We ran PET-OMat-S+D3(BJ) (machine-learned potential) on ordered In₂Se₂.₅S₀.₅ in Cm and found that its volume of the unit cell (20 atoms) is 499.7 Å³ and its volume per atom is 24.98 Å³.

When NbCr7 in I4/mmm is calculated with PET-OMat-S (machine-learned potential), the volume of the unit cell is 198.9 Å³ and the number of formula units Z is 2.

When Zr6RuSe2 in P-62m is calculated with DFT (LDA), the volume of the unit cell (Z = 1) is 171.4 Å³ and the volume per atom is 19.05 Å³.

When Ba3ScBi3 in Cmce is calculated with r2SCAN+rVV10, the volume of the unit cell is 2363 Å³ and the number of formula units Z is 8.

We ran DFT-PBEsol on Sn2STe in R-3m and found that its volume of the unit cell (hexagonal axes) is 325.5 Å³, its number of atoms in the cell is 12 and its volume per atom is 27.13 Å³.

When Cu₃AsS₄ in P-43m is calculated with DFT-r2SCAN, the volume of the unit cell is 145.4 Å³ and the number of atoms in the cell is 8.

We ran DFT-r2SCAN on Co₂HoSi₂ in I4/mmm and found that its volume of the unit cell (10 atoms) is 142.5 Å³.

When CrVS4 in P-6m2 is calculated with r2SCAN+rVV10, the volume of the unit cell (Z = 1) is 104.3 Å³.

When MoYN₂ in Pnma is calculated with DFT-r2SCAN, the volume of the unit cell is 192.0 Å³ and the number of formula units Z is 4.

We ran SevenNet-l3i5 (machine-learned potential) on FePb₂I₆ in Fm-3m and found that its volume of the unit cell is 1186 Å³, its number of atoms in the cell is 36 and its volume per atom is 32.94 Å³.

When W₃VTa₂ in P4/mmm is calculated with DFT-HSE06, the volume of the unit cell is 95.81 Å³, the number of atoms in the cell is 6 and the volume per atom is 15.97 Å³.

We ran DFT-r2SCAN on GeSn₁₁ in P31m and found that its volume of the unit cell is 410.0 Å³ and its number of atoms in the cell is 12.

When Ba3Y4O9 in R3 is calculated with SevenNet-l3i5 (machine-learned potential), the volume of the unit cell (hexagonal axes) is 844.4 Å³, the number of atoms in the cell is 48 and the volume per atom is 17.59 Å³.

When InAg₃F₆ in P2₁/c is calculated with DFT-r2SCAN, the volume of the unit cell (Z = 2) is 296.0 Å³ and the volume per atom is 14.80 Å³.

We ran DFT-r2SCAN on VMn₄N₅ in I4/mmm and found that its volume of the unit cell is 183.4 Å³ and its number of atoms in the cell is 20.

We ran DFT-PBE on BaBr₂O₆ in C2/c and found that its volume of the unit cell (Z = 4) is 698.4 Å³ and its volume per atom is 19.40 Å³.